First-principles data

Compound	Space group	Theory	Result
tetragonal Sc4TiN5	I4/m	PBEsol	volume of the unit cell (Z = 2) 213.4 Å³
tetragonal CsRhSb	P4/nmm	optB88-vdW	volume of the unit cell 219.1 Å³; number of atoms in the cell 6
Cu2CdZrTe4	Aem2	PBEsol	volume of the unit cell (Z = 4) 935.9 Å³; volume per atom 29.25 Å³
CaSnSiO5	C2/c	r2SCAN+rVV10	volume of the unit cell 387.8 Å³; number of formula units Z 4; volume per atom 12.12 Å³
La3RuPt2In3	P-6	r2SCAN	volume of the unit cell 212.8 Å³; number of formula units Z 1
monoclinic GaBiTe2	C2/m	LDA	volume of the unit cell 233.0 Å³; number of formula units Z 2
In3Al2As4Sb	R3m	MACE-MPA-0 (machine-learned potential)	volume of the unit cell (hexagonal axes) 844.7 Å³; number of formula units Z 3; volume per atom 28.16 Å³
hexagonal potassium graphitide	P6/mmm	PET-OMat-S (machine-learned potential)	volume of the unit cell 113.9 Å³; number of formula units Z 1; volume per atom 12.66 Å³
laitakarite (Bi4Se3)	R-3m	rVV10	volume of the unit cell (hexagonal axes, Z = 3) 669.5 Å³
cubic LiPd2In	Fm-3m	HSE06	volume of the unit cell 250.5 Å³; number of formula units Z 4; volume per atom 15.66 Å³
cubic PbCaHfSnO6	F-43m	PBE	volume of the unit cell (40 atoms) 553.8 Å³
rhombohedral ZnPbAs2	R3m	PBEsol	volume of the unit cell (hexagonal axes) 313.7 Å³; number of atoms in the cell 12; volume per atom 26.14 Å³